Simulation summary

Formula  Space group  Theory  CIELAB lightness  CIE a*  Color parameter b*  Colour coordinate C* (CIELAB)
Ni₂Sb₃Te  Pm, no. 6  r2SCAN  82  0.00  0.00  1
AuGe₂SiP₄  Fmm2, no. 42  r2SCAN  70  1  -4  4